{"compound": "orthorhombic magnesium aluminum sulfide (MgAl2S4)", "space_group": "Pnma", "system": "Al(i) center", "method": "r²SCAN with HSE06 band edges", "remark": "further charges may be stable", "luminescence band width at room temperature for capture of a hole by the defect with charge +1 [eV]": 0.47}
{"compound": "Hf2Fe2Al", "space_group": "Cmmm", "method": "r²SCAN", "Hf local moment [μ_B]": -0.22, "Fe local moment [μ_B]": 2.12}
{"compound": "tetragonal strontium palladium gallium germanide (Sr2Pd4GaGe3)", "space_group": "P-4m2", "method": "r²SCAN", "Sr 4d PDOS at EF (states/eV/Sr atom)": 0.48, "Pd 4d PDOS at EF (states/eV/Pd atom)": 0.30, "Ga 4s PDOS at EF (states/eV/Ga atom)": 0.054, "Ga 4p PDOS at EF (states/eV/Ga atom)": 0.58, "Ge 4s PDOS at EF (states/eV/Ge atom)": 0.046, "Ge 4p PDOS at EF (states/eV/Ge atom)": 0.60}
{"compound": "triclinic intermetallic La4Pd9Al24", "space_group": "P-1", "method": "r²SCAN", "Pd–Al nearest-neighbor distance [Å]": 2.54, "La–Al nearest-neighbor distance [Å]": 3.14}
{"compound": "orthorhombic copper silver vanadium oxide (CuAgV2O6)", "space_group": "Immm", "method": "r²SCAN", "average distance from Ag to its 4 nearest neighbors [Å]": 2.370}
{"compound": "SnS2(0001) with a Rb2S(111) overlayer", "method": "r²SCAN+rVV10", "work of separation [J/m^2]": 0.281, "shortest distance across the interface [Å]": 3.28, "interface dipole potential [eV]": -2.36}
{"compound": "orthorhombic Sr2GeSbTe5", "space_group": "Cmc21", "method": "r²SCAN+rVV10", "intraband plasma frequency [eV]": 1.77, "√⟨v_F²⟩ [×10⁵ m/s]": 4.66, "ρλ [×10⁻¹⁶ Ω m²]": 77.1, "lowest free-carrier plasma energy [eV]": 0.57, "maximum plasma frequency [eV]": 2.55, "product of bulk resistivity and mean free path (ρ0λ) along the optimal axis [×10⁻¹⁶ Ω m²]": 37.6}
{"compound": "tetragonal intermetallic Ti2TaIn", "space_group": "P4/mmm", "method": "r²SCAN", "density of states at the Fermi level with spin-orbit coupling [per eV per atom]": 0.70}
{"compound": "ZnSnSb2", "space_group": "I-42d", "system": "neutral Zn vacancy, Zn-rich", "method": "r²SCAN+rVV10", "formation energy E_f [eV]": 1.22}
{"compound": "rhombohedral K2Hf(OH)6", "space_group": "R-3", "method": "r²SCAN+rVV10", "Vzz(H) [×10²¹ V/m²]": 3.23, "asymmetry parameter of the electric field gradient at H": 0.01, "absolute value of eQV_zz/h at the hydrogen nucleus [MHz]": 0.223, "highest ν_NQR(H) [MHz]": 0.168}
{"compound": "PtGe2", "space_group": "P-1", "method": "r²SCAN", "heat of formation [eV per atom]": -0.23}
{"compound": "tetragonal scandium zirconium phosphide (ScZrP2)", "space_group": "P4/mmm", "method": "PET-OMAD-S (machine-learned potential)", "remark": "without LO-TO splitting", "ω_max(Γ) [cm⁻¹]": 346}
{"compound": "tetragonal intermetallic YScInAl", "space_group": "P4mm", "method": "r²SCAN", "400–700 nm absorption cross section per volume of a sphere in water in the small-particle limit [μm²/μm³]": 14, "700–1350 nm absorption cross section per volume of a sphere in water in the small-particle limit [μm²/μm³]": 3.9}
{"compound": "tetragonal intermetallic CoPd8", "space_group": "I4/mmm", "system": "(100) surface plane, terminated by a half layer of CoPd2, with 3 Pd beneath", "method": "r²SCAN", "site-projected magnetic moment of the outermost Co atoms [μ_B]": 2.41, "site-projected magnetic moment of the outermost Pd atoms [μ_B]": 0.31}
{"compound": "rhombohedral calcium aluminum arsenide (CaAl2As2)", "space_group": "R-3m", "method": "r²SCAN", "root-mean-square displacement of Ca along one axis at 298 K [Å]": 0.097, "root-mean-square displacement of Al along one axis at 298 K [Å]": 0.092, "root-mean-square displacement of As along one axis at 298 K [Å]": 0.085}
{"compound": "PrGaO3", "space_group": "Pnma", "method": "r²SCAN", "hole effective mass along c [m₀]": 2.5, "mh* along a [m₀]": 2.6, "mh* (∥ b) [m₀]": 3.0}